## Hf<sub>2</sub>NbN<sub>2</sub> [R3m]
DFT-PBEsol results
basal-plane ρ<sub>e</sub>-ph at 300 K: 70.05 micro-ohm cm
phonon-limited resistivity along the c axis at 300 K: 77.03 micro-ohm cm
electron-phonon coupling parameter: 0.506
electronic mean free path ℓ at 300 K: 3.732 nm

## Sc<sub>3</sub>GeTe<sub>2</sub> [P-3m1]
DFT-r2SCAN results
basal-plane ρ<sub>e</sub>-ph at 300 K: 32.53 micro-ohm cm
phonon-limited resistivity along the c axis at 300 K: 30.74 micro-ohm cm
electron-phonon coupling parameter: 0.275
electronic mean free path ℓ at 300 K: 7.019 nm

## Y<sub>3</sub>Ru<sub>2</sub>Au [P4/mmm]
DFT-r2SCAN results
basal-plane ρ<sub>e</sub>-ph at 300 K: 14.72 micro-ohm cm
phonon-limited resistivity along the c axis at 300 K: 6.514 micro-ohm cm
electron-phonon coupling parameter: 0.201
electronic mean free path ℓ at 300 K: 14.84 nm

## RhNi<sub>4</sub>Al<sub>5</sub> [P4/mmm]
DFT-r2SCAN results
basal-plane ρ<sub>e</sub>-ph at 300 K: 7.909 micro-ohm cm
phonon-limited resistivity along the c axis at 300 K: 8.984 micro-ohm cm
electron-phonon coupling parameter: 0.261
electronic mean free path ℓ at 300 K: 16.34 nm